DFT results

Compound	Space group	Case	Functional	Remark	Result	expt.
amorphous In–Ga–Zn–O (14.3 at.% In, 14.3 at.% Ga, 14.3 at.% Zn and 57.1 at.% O)	-	interstitial Au atom (Au_{i})	HSE06	this method failed its lab check; a learned potential made the glass	site-to-site standard deviation of the ε(+3/+2) transition level relative to the valence band maximum 0.38 eV; site-to-site standard deviation of the ε(+2/+1) transition level relative to the valence band maximum 0.17 eV; site-to-site standard deviation of the ε(+3/+1) transition level relative to the valence band maximum 0.18 eV	-
Fe21Ga7O40	C2	-	r2SCAN+U	-	E(lowest non-FM order) − E(FM) -108.3 meV per magnetic atom	-
CuV2Zn	P4mm	-	r2SCAN	-	ρλ perpendicular to the c-axis 5.724 10⁻¹⁶ Ω m²; out-of-plane (c-axis) ρλ product 23.57 10⁻¹⁶ Ω m²	-
CsCuO	Cmcm	electrons	HSE06 + SOC	-	S (900 K, doping 1e+18 cm⁻³) -692 uV/K; S (900 K, doping 1e+19 cm⁻³) -493 uV/K; S (900 K, doping 1e+20 cm⁻³) -297 uV/K; S (900 K, doping 1e+21 cm⁻³) -116 uV/K	-
Al2Se2Te	I41md	-	mBJ	-	electron effective mass 0.49 m_0	-
bismuthinite (Bi2S3)	Pnma	start: r²SCAN	GW (G₀W₀@r2SCAN)	-	calculated electronic band gap 2.0 eV	band gap = 1.3 eV (298 K)
LaIrAs	P63/mmc	-	r2SCAN	metallic, and in good metals electrons carry most of the heat	bulk/shear modulus ratio 3.94; P-wave velocity V_P 3.97 km s⁻¹; shear sound velocity 1.73 km s⁻¹; Debye sound velocity v_D 1.95 km s⁻¹; Debye temperature 207 K; minimum lattice contribution to the thermal conductivity 0.52 W/(m K)	-
Y2C electride	R-3m	+3.38% shear strain between [11-20] and [0001]	PET-MAD-S 1.6 (machine-learned potential)	-	E_strain 0.744 meV atom⁻¹; shear stress 0.348 GPa	-
N2OSrW	Pca21	-	r2SCAN	-	electron polaron coupling constant α 1.64; e⁻ polaron binding energy 105 meV; effective LO phonon energy ħω_LO 64 meV	-
PdSe3Sn	C2/m	-	r2SCAN+rVV10	-	Pd a-axis RMS displacement at 298 K 0.136 angstrom; root-mean-square displacement of palladium atoms along b at 298 K 0.091 angstrom; √⟨u_c²⟩ of Pd at 298 K 0.114 angstrom; Sn a-axis RMS displacement at 298 K 0.148 angstrom; root-mean-square displacement of tin atoms along b at 298 K 0.100 angstrom; √⟨u_c²⟩ of Sn at 298 K 0.128 angstrom	-
c-Hf3N4	-	uniaxial strain ε = -3% along [110]	HSE06	-	density ρ 13.26 g/cc; average nearest-neighbor distance 2.174 angstrom; shortest Hf–neighbor distance in the first coordination shell 2.174 angstrom; first-shell Hf bond distance (max.) 2.498 angstrom; mean transverse strain ε_trans 0.883 %	unstrained Hf3N4 (cubic (c-Hf3N4), I-43d): density = 13.06 g/cm³
Ba2BiInO6	Fm-3m	-	r2SCAN	-	energy above the hull (EAH) 0.0 meV atom⁻¹; cohesive energy E_c 4.72 eV per atom; density ρ 7.61 g/cc; formation enthalpy with spin-orbit coupling -2.088 eV per atom	-
CoRhSnTi	F-43m	-	r2SCAN	-	formation energy -0.6 eV per atom	-
BaAlTaO5	C2/c	holes	r2SCAN + SOC	-	max. power factor/τ (T = 300 K) 22 ×10¹⁰ W/(m K² s); max. power factor/τ (T = 600 K) 32 ×10¹⁰ W/(m K² s); max. power factor/τ (T = 900 K) 35 ×10¹⁰ W/(m K² s)	-
AlCuS2	P42/m	constrained to the CuAlSe2 lattice	PBEsol	-	Θ_D (elastic) 171.9 K	-
Pd (111)/zircon-structured HfSiO4 (101)	-	-	r2SCAN+rVV10	this method failed a lab check: a work of adhesion's change between two substrates	interfacial work of separation 1.29 J m⁻²; W_ad (capped at 2γ_metal) 1.29 J m⁻²; θ_c 108 degrees	-
MnZr(BO3)2	R-3	-	r2SCAN+U	-	density ρ 4.20 g/cc; decomposition energy (negative if stable) 9 meV atom⁻¹	-
Sc2W3O12	Pbcn	-	r2SCAN	-	phonon cutoff frequency 1031 cm-1; average phonon frequency 384 cm-1; Debye characteristic temperature from the first moment of the phonon spectrum 736 K; largest phonon band gap 400 cm-1; zero-point energy 71.3 meV atom⁻¹; constant-volume specific heat capacity at 298 K 0.377 J/(g K)	-
Mg2IrZn2	C2/c	-	r2SCAN	-	main component V_zz of the EFG tensor at Mg 1.99 ×10²¹ V/m²; asymmetry parameter of the electric field gradient at Mg 0.83; magnitude of the Mg quadrupole coupling constant 9.57 MHz; highest nuclear quadrupole resonance frequency of magnesium 2.60 MHz; main component V_zz of the EFG tensor at Zn 6.54 ×10²¹ V/m²; asymmetry parameter of the electric field gradient at Zn 0.76	-
Hf4GaAlN2	P-6m2	-	r2SCAN	metallic, and in good metals electrons carry most of the heat	electronic heat conductivity λ_e at 300 K by the Wiedemann–Franz–Lorenz law 31 W/(m K); bulk/shear modulus ratio 1.47; P-wave velocity V_P 5.36 km s⁻¹; shear sound velocity 3.20 km s⁻¹; Debye sound velocity v_D 3.54 km s⁻¹; Debye temperature 423 K; minimum lattice contribution to the thermal conductivity 1.1 W/(m K)	-
Co6La12Sr	Im-3	-	r2SCAN	-	magnitude of the La quadrupole coupling constant 51.9 MHz; highest nuclear quadrupole resonance frequency of lanthanum 10.9 MHz; main component V_zz of the EFG tensor at Co -3.71 ×10²¹ V/m²; asymmetry parameter of the electric field gradient at Co 0.14; magnitude of the Co quadrupole coupling constant 37.7 MHz; highest nuclear quadrupole resonance frequency of cobalt 8.06 MHz	-
Au4CaScZn2	R-3m	-	r2SCAN	-	colour parameter L* 84; a* 1; CIELAB b* (+ yellow, − blue) 5; CIELAB chroma C* 5	-
Ag3Hg2In3Te8	P-4	-	r2SCAN+rVV10	-	mean on-site force constant Φ_ii of Ag 52 N/m; mean on-site force constant Φ_ii of Hg 61 N/m; mean on-site force constant Φ_ii of In 111 N/m; mean on-site force constant Φ_ii of Te 107 N/m	-
CaCdFeF6	P42nm	-	r2SCAN+U	-	avg. Bader charge (Ca) 1.69 e; avg. Bader charge (Cd) 1.51 e; avg. Bader charge (Fe) 1.61 e; avg. Bader charge (F) -0.80 e	-
La3YS6	P3m1	-	r2SCAN	-	lattice parameter along the a axis 4.585 angstrom; cell length c 14.31 angstrom; density ρ 4.448 g/cc; average nearest-neighbor distance 2.837 angstrom; shortest S–neighbor distance in the first coordination shell 2.719 angstrom; first-shell S bond distance (max.) 3.702 angstrom	-
BrSbSrZn	R-3m	-	r2SCAN+rVV10	-	avg. Bader charge (Sr) 1.50 e; avg. Bader charge (Zn) 0.38 e; avg. Bader charge (Sb) -1.08 e; avg. Bader charge (Br) -0.80 e	-
Pd6SSn2	P-62m	-	r2SCAN	-	ρλ product along the least favorable axis 20.2 ×10⁻¹⁶ Ω m²	-
KCr3(SO4)2(OH)6	R-3m	-	r2SCAN+U	-	shear modulus 43 GPa; Young's modulus 104 GPa	-
GaIr2	P2/m	-	r2SCAN	-	ε_1 at 633 nm -3.3; ε″(633 nm) 27	-
Ag8Se6S	Pm-3	-	r2SCAN+rVV10	-	energy offset between the first and second valence bands 0.12 eV	-
GePtSe	Pca21	-	PBEsol	-	formation energy -0.6 eV per atom	-
AgBa2IrZn6	Fm-3m	193Ir Mössbauer spectrum	r2SCAN	-	isomeric shift of iridium referred to Ir metal 0.55 mm/s; ΔE_Q(Ir) 0.00 mm/s	-